Within PET-OMat-S (machine-learned potential), Li2ZnSnSe2Te2 (C2) is found to have a unit cell volume of 453.3 Å³ and a number of atoms in the cell of 16. S1 Se7 Sn4 (P3m1) was studied in r2SCAN+D3(BJ), where its unit-cell volume equals 310.4 Å³ and its number of formula units Z equals 1. Br6 Ca1 Cs1 La1 (P312) was studied in DFT-LDA (remark: doubtful: it relaxed to a cell whose proportions differ from the given one's by over 8%), where its unit cell volume (9 atoms) equals 345.7 Å³. Al1 H6 La1 (R-3m) was studied in rSCAN, where its unit cell volume (hexagonal axes) equals 229.3 Å³ and its number of formula units Z equals 3. Within MACE-MPA-0 (machine-learned potential), Ge1 O8 Si3 (Fmm2) is found to have a unit cell volume of 900.1 Å³ and a number of formula units Z of 4. Within AM05, MnPS3 (C2/m) (remark: it relaxed far from the starting structure) is found to have a unit cell volume of 620.8 Å³ and a number of formula units Z of 4. Within LAK, Ta3 Te1 (Pm-3n) is found to have a cell volume V (8 atoms) of 151.8 Å³. Within r2SCAN+rVV10, F6 Si1 Sr1 (R-3m) is found to have a cell volume V (hexagonal axes, Z = 3) of 274.1 Å³. Ge1 Ti5 (Cmmm) was studied in PET-OMAD-S (machine-learned potential), where its volume of the unit cell equals 190.8 Å³ and its number of atoms in the cell equals 12. Cd1 Hg1 Rh1 (Pmmm) was studied in r2SCAN+rVV10, where its unit cell volume (3 atoms) equals 61.74 Å³ and its volume per atom equals 20.58 Å³. ordered Ga0.5Al0.5Sb (P3m1) was studied in DFT (PBE), where its volume of the conventional unit cell equals 120.1 Å³, its number of atoms in the cell equals 4 and its volume per atom equals 30.02 Å³. As1 Ca1 Pd1 (P-6m2) was studied in DFT (r2SCAN), where its cell volume V (3 atoms) equals 63.66 Å³. Within PET-OMat-S (machine-learned potential), ScRu2P2 (I4/mmm) is found to have a unit cell volume of 148.8 Å³, a number of atoms in the cell of 10 and a volume per atom of 14.88 Å³. Bi4 La3 Ni3 (I-43d) was studied in DFT (PBE), where its unit cell volume (40 atoms) equals 992.4 Å³. Pd1 Pt3 Si2 (C222) was studied in hybrid DFT (HSE06), where its unit cell volume equals 183.8 Å³, its number of formula units Z equals 2 and its volume per atom equals 15.32 Å³. Within SevenNet-0 (machine-learned potential), Cu1 Pd2 Rh2 (Cmcm) is found to have a cell volume V of 286.3 Å³, a number of atoms in the cell of 20 and a volume per atom of 14.31 Å³. Within DFT (PBEsol), Cl2 Cs3 F1 (P-3m1) is found to have a cell volume V (6 atoms) of 212.6 Å³ and a volume per atom of 35.43 Å³. C1 Hf2 Zn1 (P6_3/mmc) was studied in DFT (r2SCAN), where its cell volume V equals 130.3 Å³ and its number of formula units Z equals 2. As1 H1 Sr1 Zn1 (P3m1) was studied in DFT (PBEsol), where its volume of the unit cell equals 71.55 Å³, its number of formula units Z equals 1 and its volume per atom equals 17.89 Å³. Within r2SCAN+rVV10, C12H14O3 (P-1) is found to have a volume of the conventional unit cell of 502.9 Å³, a number of formula units Z of 2 and a volume per atom of 8.670 Å³. Within PET-OMat-S (machine-learned potential), Zr5Mo (P-1) is found to have a cell volume V (6 atoms) of 131.0 Å³. Within PBE+D3, Ga1 In2 Sb3 (P3m1) is found to have a unit-cell volume (Z = 1) of 203.5 Å³. Within DFT (PBEsol), HfTiSi4 (F222) is found to have a conventional cell volume of 356.5 Å³ and a number of formula units Z of 4. Within DFT (PBEsol), Fe2 Ni3 Pt2 (C2/m) is found to have a volume of the conventional unit cell (Z = 2) of 172.5 Å³. Within hybrid DFT (HSE06), hexagonal WC (P-6m2) is found to have a cell volume (2 atoms) of 20.56 Å³ and a volume per atom of 10.28 Å³. Within DFT-LDA, Ag1 Ba1 Cu1 Sr1 (F-43m) is found to have a volume of the conventional unit cell (16 atoms) of 433.2 Å³ and a volume per atom of 27.08 Å³. Ag3 Bi1 Se4 (C2/m) was studied in OFR2, where its unit-cell volume equals 359.2 Å³ and its number of atoms in the cell equals 16. Within HISS, Co1 Fe1 Ga1 Ru1 (F-43m) is found to have a unit cell volume (16 atoms) of 203.6 Å³. K1 Li1 Ta4 Te3 (Cmcm) was studied in DFT (r2SCAN), where its unit cell volume (36 atoms) equals 884.2 Å³. F12 Ni3 Rb4 Sr1 (R-3m) was studied in PBE+U, where its unit cell volume (hexagonal axes) equals 1032 Å³ and its number of atoms in the cell equals 60. Ca3 O9 Sn1 Ti2 (Cm) was studied in MACE-MPA-0 (machine-learned potential), where its cell volume equals 404.6 Å³ and its number of atoms in the cell equals 30. Ta4AlC3 MAX phase was studied in DFT (PBEsol), where its volume of the unit cell equals 201.8 Å³ and its number of atoms in the cell equals 16.